Calculated properties

Formula, Symmetry, Case, Functional, Remark, Result
rhombohedral AsSbSe2Te, #160, mobile electrons, r2SCAN + SOC, "The undoped crystal's own electrons and holes change the coefficient by 10 μV/K or more up to 10¹⁹ per cm³ at 600 K and up to 10¹⁹ at 900 K, and the second set's often at heavier doping and lower temperature too. Those values hang on the gap, and on giving electrons and holes the same relaxation time. r2SCAN usually makes a gap too narrow. HSE06 gives these bands a gap of 0.32 eV", thermoelectric power (TEP) at 900 K with doping of 1e+18 per cubic centimetre -23 μV K⁻¹; thermoelectric power (TEP) at 900 K with doping of 1e+19 per cubic centimetre -126 μV K⁻¹; thermoelectric power (TEP) at 900 K with doping of 1e+20 per cubic centimetre -185 μV K⁻¹
orthorhombic ordered Ba0.75Sr0.25Te, #65, -, r2SCAN+rVV10, without LO-TO splitting, top zone-centre optical mode 126 cm⁻¹
rhombohedral MgRhSrZn, #160, -, r2SCAN, -, bulk resistivity times mean free path along the axis where the product is largest 32.0 ×10⁻¹⁶ Ω m²
orthorhombic O5PRbTi, #33, "substitutional Cl impurity at the O site, site 4a: 0.22 0.55 0.68", r2SCAN with HSE06 band edges, -, number of unpaired spins in charge state +1 0.00; number of unpaired spins in charge state 0 1
rhombohedral AlFeLa2O6, #148, absolute temperature 300 K, r2SCAN+U, -, κ_L along a in a single 100 nm grain 3.0 W/mK; b-axis κ_ph within one 100 nm crystallite 3.0 W/mK; lattice thermal conductivity along the c axis within a single 100 nm grain 3.5 W/mK
rhombohedral Ba2NdO6Sb, #148, -, r2SCAN, -, d_NN(Sb–O) 2.00 Å; d_NN(Nd–O) 2.33 Å; d_NN(Ba–O) 2.80 Å
Pr3CCl5, C2/c, -, r2SCAN+rVV10, -, zz component of the C electric-field-gradient tensor in its principal axis system 0.63 ×10²¹ V/m²; η_Q(C) 0.12
LaY3Se6, P21/m, "(30-1) surface, ending in Se over 2 Se", r2SCAN+rVV10, -, occupied surface-state energy relative to the VBM 0.37 eV; unoccupied surface-state depth (E_c − E_ss) 0.22 eV; mean in-plane tensile surface stress 1.1 N/m
BiTiNbO6, P1, -, r2SCAN, -, bulk-to-shear modulus ratio 1.97; longitudinal wave velocity 5.69 km/s; sound velocity v_T (shear mode) 3.13 km/s; Debye velocity 3.49 km/s; T_D 437 K; glass limit of κ_lat 1.2 W/mK
quaternary Heusler AlCoFeV, #216, -, r2SCAN, -, d(log moment)/d(log volume) 2.59; K 180 GPa
tetragonal BiMo3, #139, -, r2SCAN+rVV10, -, cell volume per atom 20 Å^3/atom
orthorhombic Mg2Pd3Sc, #65, -, r2SCAN, -, zz component of the Sc electric-field-gradient tensor in its principal axis system 1.07 ×10²¹ V/m²; η_Q(Sc) 0.26; absolute value of eQV_zz/h at the scandium nucleus 5.69 MHz; highest Sc NQR frequency 1.21 MHz
hexagonal H2Sc2SeTe, #187, -, PET-OMat-S (machine-learned potential), without LO-TO splitting, top zone-centre optical mode 921 cm⁻¹
SrRu(PO4)2, C2/m, -, HSE06, -, theoretical bandgap energy 2.4 eV
tetragonal Ag3Pd4Zn, #139, -, r2SCAN, -, color coordinate L* 82; a* value -1; yellowness (b*) 5; C* (CIELAB color) 5
monoclinic AlLaO5Ti, #15, "(001) biaxial strain, ε = -1.5%", r2SCAN, -, directional harmonic mean hole mass ⟨1/m_h*⟩⁻¹ 3.173 mₑ; energy relative to the unstrained structure 5.176 meV/atom; avg. in-plane stress (+ = tension) -4.211 GPa
monoclinic ordered Rb2Ge0.5Si0.5Se3, #8, -, r2SCAN+rVV10, -, electron effective mass along b 0.78 mₑ; electron m* at 20° relative to [101] 0.88 mₑ; electron m* at 2° relative to [10−1] 3.5 mₑ
monoclinic Cr2O7Si2, #12, -, r2SCAN+U, -, bulk-to-shear modulus ratio 2.15; longitudinal wave velocity 8.95 km/s; sound velocity v_T (shear mode) 4.79 km/s; Debye velocity 5.35 km/s; T_D 728 K; glass limit of κ_lat 2.2 W/mK
monoclinic Br7Na3Ru, #8, -, r2SCAN+rVV10 shifted to the HSE06 gap, -, theoretical energy difference ΔE (absorption onset minus band gap) 0.16 eV; direct absorption onset at α = 10 μm⁻¹ 1.78 eV; α_dir(589 nm) 0.068 per μm; η_max of an ideal 0.5 μm thick solar cell (direct transitions only) 19.3 %
tetragonal AgMgSb, #120, -, r2SCAN, -, effective mass of conduction electrons within the a–b plane 0.31 mₑ; electron m* (∥ c) 1.1 mₑ
Ca4Mg3Cu2, C2/m, -, r2SCAN, -, width of the hyperbolic region 0.00 eV; mean imaginary part of the interband dielectric function from 800 to 2500 nm 33
tetragonal Be2Eu2GeO7, #113, -, r2SCAN, -, cell volume per atom 11 Å^3/atom
orthorhombic AgS4YZr(011) surface, #74, "terminated by a half layer of Y, with Ag beneath", r2SCAN, -, outward relaxation of surface Y atoms relative to the slab center -0.34 Å
trigonal Be2CaP2, #164, -, r2SCAN, -, energy above the ground-state hull 0.0 meV/atom; cohesive energy per atom 4.15 eV per atom; ρ 2.49 g/cc
orthorhombic ordered Mg0.75Cd0.25O(110) surface, #31, "CdO-terminated, with MgO beneath, from the bulk band edges", HSE06, -, surface electron affinity (EA) 2.9 eV
tetragonal ordered Sn0.5Ge0.5Se, #123, -, r2SCAN, -, shear modulus (VRH average) 37.63 GPa; Young's modulus (Voigt–Reuss–Hill average) 92.58 GPa; elastic constant C11 105.5 GPa; elastic constant C12 55.64 GPa; elastic constant C13 10.58 GPa; elastic constant C33 149.7 GPa
monoclinic Ag3Ga2Mg2, #12, -, r2SCAN, -, ΔE_f -0.1 eV per atom
Rb2AcNpTe4, P2/m, -, r2SCAN+rVV10, -, cell volume per atom 41 Å^3/atom
SrO, P63/mmc, at 600 K, r2SCAN, -, ω at 50% κ_ph accumulation (100 nm grains) 86 cm⁻¹; ω at 90% κ_ph accumulation (100 nm grains) 188 cm⁻¹
orthorhombic AsMn2NY, #63, -, r2SCAN, -, density of states at the Fermi energy 0.40 per eV per atom
tetragonal AgCa2Ge3Pt4, #115, -, r2SCAN, -, width of the hyperbolic region 0.00 eV; mean imaginary part of the interband dielectric function from 800 to 2500 nm 33
tetragonal GaHf4Ni(201) surface, #124, -, r2SCAN, -, work function φ 3.8 eV